## CsNaSn₂Sb₂ (space group P3m1, #156)
r2SCAN+rVV10 results
volume: 35.8 Å³ per atom

## SrCu₂O₂(100) on an AlAs(110) substrate
r2SCAN+rVV10 results
work of separation: 1.15 J/m²
shortest distance across: 1.76 Å
interface dipole: -1.87 eV

## K₃U₂Se₆ (space group R-3c, #167)
r2SCAN+rVV10 results
remark: the magnetic order is undecided
net magnetic moment: 0.27 μB per atom

## GdCrO3 (space group Pnma), at 300 K
r2SCAN+U results
lattice thermal conductivity: 9.4 W/(m K)
isotopically pure lattice thermal conductivity: 9.5 W/(m K)
lattice thermal conductivity in 100 nm grains: 5.0 W/(m K)
lattice thermal diffusivity: 3.3 mm²/s
isochoric heat capacity: 2.85 MJ/(m³ K)
heat capacity weighted anharmonic linewidth percent of frequency: 1.4

## ZnCd4S3Te2 (space group P1)
DFT-HSE06 results
theoretical band gap: 1.73 eV

## Ag₂Al₂SeS₃ (space group C2, #5), neutral Se vacancy, at the Se-rich extreme
DFT-r2SCAN results
unrelaxed formation energy: 4.40 eV
change of net moment: 0.0 μB

## BeSnP₂ (space group I-42d, #122), n-type carriers
r2SCAN+SOC results
Seebeck coefficient at 600 K (doping 1e+18 per cm³): -554 μV/K
Seebeck coefficient at 600 K (doping 1e+19 per cm³): -357 μV/K
Seebeck coefficient at 600 K (doping 1e+20 per cm³): -176 μV/K
Seebeck coefficient at 600 K (doping 1e+21 per cm³): -81 μV/K

## SbOF (space group P2₁/m, #11)
DFT-HSE06 results
theoretical least direct gap: 4.37 eV
theoretical band gap with spin-orbit coupling: 4.25 eV
theoretical least direct gap with spin-orbit coupling: 4.36 eV

## In₃Sn₄Bi (space group Pmn2₁, #31)
DFT-r2SCAN results
plasma frequency: 5.13 eV
rms Fermi velocity: 8.17 ×10⁵ m/s
resistivity times mean free path: 16.3 ×10⁻¹⁶ Ω m²
lowest plasma frequency: 4.82 eV
highest plasma frequency: 5.63 eV
resistivity times mean free path along best axis: 13.5 ×10⁻¹⁶ Ω m²

## cubic BaTiO₃ (space group Pm-3m, #221)
PET-OMat (a learned potential that was trained on PBE), at its own relaxed structure and not DFT's results
formation energy: -3.06 eV per atom
experiment: BaTiO3 (P4mm): formation enthalpy -1659.8 kJ/mol (298 K)

## NiCuAl3 (space group P-3m1)
phonons alone in r2SCAN, at 300 K results
mean free path of electrons at 300 K in r2SCAN, with any correction for spin-orbit coupling: 30.7 nm
phonon-limited resistivity at 300 K in r2SCAN, with any correction for spin-orbit coupling: 5.42 μΩ cm

## ReAl₁₂ (space group Im-3, #204)
DFT-r2SCAN results
shear modulus: 85.7 GPa
Young's modulus: 202 GPa
Poisson ratio: 0.18
density: 4.04 g/cm³
hydrostatic bulk modulus: 105 GPa
universal anisotropy index: 0.02
experiment: density 3.97 g/cm³ (X-ray)

## CaC2-type LuC₂
DFT-r2SCAN results
field gradient Vzz (Lu): -32.4 ×10²¹ V/m²
field gradient's asymmetry (Lu): 0.00
quadrupole coupling size (Lu): 2738 MHz
highest NQR line (Lu): 587 MHz
field gradient Vzz (C): -5.69 ×10²¹ V/m²
field gradient's asymmetry (C): 0.00

## 1L-BiOCl/1L-BiTeI
HSE06 with r2SCAN's spin-orbit shift results
theoretical upper sheet's gap: 3.51 eV

## MgCdZnO₃ (space group P3m1, #156), (0001) plane strained biaxially by -1.5%, remaining dimensions unchanged
PBEsol+U results
energy relative to the unstrained cell: 6.317 meV/atom
mean in-plane stress, positive in tension: -4.035 GPa

## MgCdScN (space group P2/m, #10), periodic 3/3 multilayer
DFT-PBEsol results
density of states within about 0.4 eV of the Fermi level: 0.721 states/eV per atom